Computed values

At the HSE06 hybrid DFT level, BaLa2CoO5 (Immm) shows a calculated energy band gap of 3.05 eV. According to r2SCAN meta-GGA, CaPdCu4 (P-6m2) has a 4d-projected electron count per Pd site in the occupied bands of 9.6, a barycentre of the filled part of the Pd 4d band referenced to the Fermi energy of -3.23 eV, a 3d-projected electron count per Cu site in the occupied bands of 9.8 and a barycentre of the filled part of the Cu 3d band referenced to the Fermi energy of -2.94 eV. According to rVV10, trigonal HfSn3SSe7 (P3m1, trigonal) (-1.2% biaxial strain in the (0001) plane) has a lowest zone-center optical phonon frequency (negative if imaginary) of 14.67 1/cm. At the HSE12s level, Mg2Rh2Zn (P4/mbm) shows a calculated energy band gap of 0.00 eV. According to r²SCAN+rVV10 with HSE06 band edges, a Tb-on-Sr substitution in orthorhombic SrAl2Se4 (Cccm, orthorhombic) has a ZPL energy for hole capture by the 0 charge state of 3.18 eV, a lattice relaxation energy for hole capture by the 0 charge state of 0.20 eV, a PL peak position for radiative hole capture by the 0 charge state of 2.97 eV and a photoluminescence linewidth at room temperature for recombination of a valence-band hole with the defect in charge state 0 of 0.24 eV. According to r2SCAN meta-GGA, ThCr2Si2-type SrPd2Sb2 has an average volume per atom of 23.8 A^3/atom. According to r²SCAN+rVV10, rhombohedral CaUAs2 (R-3m, rhombohedral) has a 6d-projected electron count per U site in the occupied bands of 2.5, a 5f-projected electron count per U site in the occupied bands of 2.9, a VBM-referenced center of mass of the occupied U 5f partial DOS of -0.72 eV, a 4s-projected electron count per As site in the occupied bands of 1.5, a VBM-referenced center of mass of the occupied As 4s partial DOS of -10.15 eV and a 4p-projected electron count per As site in the occupied bands of 4.0. According to r2SCAN meta-GGA, Y9AlGe3S21 (R3) has a shear modulus G of 31 GPa and a Young's modulus of 82 GPa. According to r2SCAN meta-GGA, monoclinic Pt6B (2 0 -1) (C2/c, monoclinic) (remark: perhaps lowered by a distortion) has a surface energy per unit area of 1.67 J m-2. At the r2SCAN meta-GGA level, tetragonal MgC2 (P4_2/mnm, tetragonal) shows a hole effective mass in the ab plane of 1.8 mₑ and a hole mass parallel to the c-axis of 1.2 mₑ. At the r2SCAN meta-GGA level, Ti3Al on amorphous HfO2 (remark: a learned potential made the glass) shows a work function Φ of the detached electrode of 3.55 eV and an unrelaxed W_sep of 3.65 J m-2. According to HSE06 hybrid DFT, cubic Cs2CoF6 (Fm-3m, cubic) has a calculated smallest direct band-gap energy Eg,dir of 3.87 eV. At the r2SCAN meta-GGA level, monoclinic Ti4W2In3C3 (C2/c, monoclinic) shows a NN W–C separation of 2.06 Å, a NN Ti–C separation of 2.11 Å and a NN Ti–In separation of 2.96 Å. According to r2SCAN meta-GGA, tetragonal Hf8RhCu3 (P4/mmm, tetragonal) has a D(EF) of 0.46 per eV per atom. At the rev-vdW-DF2 level, rhombohedral MgSbTe2I (R-3m, rhombohedral) shows a sliding barrier ΔE_slide (larger value if there are two inequivalent gaps) of 3.25 meV/Å². At the r2SCAN meta-GGA level, hexagonal Yb3AuIn3Ge2 (10-10) (P-62m, hexagonal) (Yb-terminated, with Ge beneath) shows a work function φ of 3.24 eV.